Computed values

At the r2SCAN+rVV10 level, orthorhombic RbNaVTe3 (space group Cmcm, no. 63) shows a Rb 4p orbital occupancy per atom of 6.0, a DOS-weighted average of E − E_VBM over occupied Rb 4p states of -11.49 eV, a V 3d orbital occupancy per atom of 3.8, a DOS-weighted average of E − E_VBM over occupied V 3d states of -1.64 eV, a Te 5s orbital occupancy per atom of 1.8 and a DOS-weighted average of E − E_VBM over occupied Te 5s states of -10.49 eV. According to r2SCAN, Fr2SrNb2O7 (space group C2/m) has an E(VB) − E(VB−1) of 0.00 eV.